formula	space group	system	theory	remark	result
EuF3	Pnma	Ti substituting for Eu, 12.5% Ti	GGA-PBEsol	-	total magnetic moment per cell 43 Bohr magnetons; maximum spin magnetic moment on a single atom 6.122 Bohr magnetons
2H-WS2	-	zinc replacing tungsten, 1 in every 8 substituted	r2SCAN+D3(BJ)	doubtful: the moment doesn't fit the electron count, so bands are partly filled on this k-mesh	total magnetic moment per cell 0.559 Bohr magnetons; maximum spin magnetic moment on a single atom 0.149 Bohr magnetons
CrPtPd6	P4/mmm	Ag substituting for Pt, 1 in 4	GGA-PBEsol	doubtful	total magnetic moment per cell 7.899 Bohr magnetons
orthorhombic Mg2SiO4	Cmc21, No. 36	chromium replacing silicon, 1 in every 6 substituted	GGA-PBEsol	-	total magnetic moment per cell 2 Bohr magnetons
chalcopyrite AlAgTe2	-	ruthenium replacing silver, x_Ru = 10%	r2SCAN+rVV10	-	total magnetic moment per cell 3 Bohr magnetons; maximum spin magnetic moment on a single atom 2.074 Bohr magnetons
orthorhombic CdAg2SiS4	Pmn21, No. 31	tungsten replacing cadmium, 1 in every 4 substituted	GGA-PBEsol	-	total magnetic moment per cell 1.926 Bohr magnetons; maximum spin magnetic moment on a single atom 0.785 Bohr magnetons
orthorhombic FeNa2Se2	Ibam, No. 72	neutral vacant selenium site, 30 atoms per supercell	r²SCAN	not the ground state	total magnetic moment per cell 22 Bohr magnetons; maximum spin magnetic moment on a single atom 3.361 Bohr magnetons
orthorhombic UNaO3	Pnma, No. 62	nitrogen replacing oxygen (4-fold site), 1 in every 24 substituted	PBEsol+U	-	total magnetic moment per cell 9 Bohr magnetons; maximum spin magnetic moment on a single atom 0.940 Bohr magnetons